At the derived from HSE06+D3, and from the Bethe-Salpeter equation (on r2SCAN's bands, from G0W0's gap), with any spin-orbit correction level, monoclinic C6 N4 O1 [#14] shows a lowest bright exciton energy (incl. any SOC shift) of 6.30 eV.